Calculated properties

Crystal, Symmetry, Method, Bulk modulus [GPa]
CaZrN2, #166, DFT-HSE06, 178
NbSe3, P21/m, r2SCAN+rVV10, 45
Fe3NiP8, #10, DFT-r2SCAN, 172
ZrSn2Se4, Pbam, r2SCAN+rVV10, 21